* CrFeAs (F-43m): r2SCAN elastic constant (C11) 131 GPa, elastic constant (C12) 46.7 GPa, elastic constant (C44) 55.4 GPa
* Mg$_2$Y$_3$Lu (#123): HSE06 formation energy -0.07 eV per atom